Calculated properties

Ho2ReO5 [#87] | r2SCAN | distance to the next conduction band 0.05 eV | hole mass 3.3 m_e | hole density of states mass 14 m_e | effective density of valence states at 300 K 1.3e+21 per cm³